r2SCAN meta-GGA gives GdCuAl3 in I4mm a mean Gd Bader volume of 18.7 Å^3, a mean Cu Bader volume of 26.2 Å^3 and a mean Al Bader volume of 15.5 Å^3.
In the lab, PuF4 (C2/c) shows a formation enthalpy of -424 kcal/mol (298 K). r²SCAN+rVV10 gives plutonium tetrafluoride in Fmmm an enthalpy of formation of -3.83 eV per atom.
r²SCAN+rVV10 predicts that PaSe₂BrCl in P1̄ has an effective electron mass at 12° to the [110] direction of 1.7 mₑ and an effective electron mass at 9° to the [11̄0] direction of 2.2 mₑ.
PET-OMAD-S (machine-learned potential) predicts that the Cd-Cu compound Cd₅Cu in Cmmm has an enthalpy of formation of 0.04 eV per atom.